Compound; Symmetry; Functional; Remark; Result
Sr3B2N4; Pm-3m, #221; r2SCAN+rVV10; -; net magnetic moment 0.00 μB/formula unit
Ni3Pd13Te2; P321, #150; r2SCAN meta-GGA; the magnetic order is undecided; magnetic moment 4.17 μB per formula unit
ZnSn2SiO5; I4mm, #107; r2SCAN+rVV10; -; magnetic moment 0.00 μB per formula unit
CaOsF6; R-3m; SCAN+rVV10; another spin order may be lower; total magnetic moment 2.0 μB per formula unit
ThTe; Pm-3m, #221; r2SCAN+rVV10; -; net moment 0.00 μB/formula unit
TiV4C4; I4/m, #87; r2SCAN meta-GGA; -; total spin moment per formula unit 0.00 μB
PbS2; P-3m1, #164; r2SCAN+rVV10; -; magnetic moment per formula unit 0.00 μB
Cr2N; P-31m; LAK; in its own antiferromagnetic order; total magnetic moment 0.00 μB/formula unit
YFe4Pt2; P42/mnm, #136; r2SCAN meta-GGA; -; magnetic moment per formula unit 12.19 μB
Mg2Zn9GaSe12; Pm, #6; HSEsol; -; magnetic moment 0.00 μB/formula unit
gamma′-Ni3Al; Pm-3m, #221; optB88-vdW; -; total magnetic moment 0.69 μB/formula unit
ZrReSi; P-62m, #189; r2SCAN meta-GGA; -; magnetic moment 0.00 μB/formula unit